strontium hafnium sulfide SrHfS2 [P63/mmc], (0001) surface plane by DFT (r2SCAN) => work function 3.1 eV